We ran r2SCAN meta-GGA on Ba4Ir3O10 in P21/c and found that its 1/α at 30.4 nm (TDDFT) is 18.3 nm, its 1/α at 58.4 nm (TDDFT) is 5.5 nm, its reflectance at a wavelength of 30.4 nm from time-dependent density functional theory is 1.58 % and its reflectance at a wavelength of 58.4 nm from time-dependent density functional theory is 13.5 %.